First-principles data

When NiMoF6 [#148] is calculated with DFT-LDA (remark: doubtful: it relaxed to a cell whose proportions differ from the given one's by over 8%), the frequency of the lowest Γ-point optical mode (negative values denote imaginary frequencies) is 156.6 cm^-1.
We ran r2SCAN meta-GGA on SrMgPt2Al2 [#164] and found that its principal EFG component Vzz at the Sr site is -5.54 ×10²¹ V/m², its EFG asymmetry parameter η at the Sr site is 0.00, its size of the Sr NMR quadrupolar coupling CQ is 40.8 MHz, its frequency of the uppermost Sr NQR line is 6.81 MHz, its principal EFG component Vzz at the Mg site is 0.95 ×10²¹ V/m² and its EFG asymmetry parameter η at the Mg site is 0.00.
When CB electrons in wurtzite GaAs [#186] is calculated with HSE06 + spin-orbit coupling, the absolute Seebeck coefficient S(T = 900 K) at doping level N = 1e+18 cm⁻³ is -507 μV K⁻¹, the absolute Seebeck coefficient S(T = 900 K) at doping level N = 1e+19 cm⁻³ is -325 μV K⁻¹ and the absolute Seebeck coefficient S(T = 900 K) at doping level N = 1e+20 cm⁻³ is -201 μV K⁻¹.
We ran r2SCAN with HSE06 band edges on a Si-on-Mg antisite in orthorhombic MgSiN2 and found that its emission linewidth at room temperature for hole capture by the 0 charge state is 0.76 eV.